AgCuCdSnSe4 in I-4, for T = 300 K | r2SCAN+rVV10 | lattice thermal conductivity κ_L: 1.3 W/(m K) | κ_L (isotopically pure): 1.3 W/(m K) | lattice thermal conductivity at a crystallite size of 100 nm: 0.89 W/(m K) | lattice heat diffusivity: 0.84 mm²/s | ρc_v: 1.54 MJ/(m³ K) | heat-capacity-weighted anharmonic phonon linewidth as a percentage of frequency: 4.6
V2Mo3H in I-4m2, (114) slab | DFT-PBEsol | workfunction: 3.91 eV
SnSTe in P3m1 | r2SCAN+D3(BJ) | lowest zone-centre optic mode frequency (negative when imaginary): 23.32 1/cm
cesium hexafluororhenate(IV) in Fm-3m | DFT-HSE06 | theoretical band gap: 4.15 eV
Zn4OS3 in P-43m, p-type carriers | r2SCAN + SOC | S at carrier concentration 1e+18 cm⁻³ and T = 600 K: 726 μV K⁻¹ | S at carrier concentration 1e+19 cm⁻³ and T = 600 K: 528 μV K⁻¹ | S at carrier concentration 1e+20 cm⁻³ and T = 600 K: 333 μV K⁻¹ | S at carrier concentration 1e+21 cm⁻³ and T = 600 K: 158 μV K⁻¹
MgCdO2 in R-3m | DSH | theoretical band gap: 3.62 eV
Ta3NbC4 in Pm-3m | DFT-r2SCAN | rms group velocity of electrons at the Fermi energy: 9.22 10⁵ m/s | a-axis plasma energy ħω_p: 7.94 eV | unscreened plasma frequency along b: 7.94 eV | plasma frequency for light polarized along c: 7.94 eV
HfZrVSe6 in P312 | PBEsol+DMFT | largest persistent d-electron local moment in the paramagnet: 1.345 μ_B | largest equal-time local magnetic moment of any d shell: 2.095 μ_B | quasiparticle mass enhancement factor m*/m_b: 2.139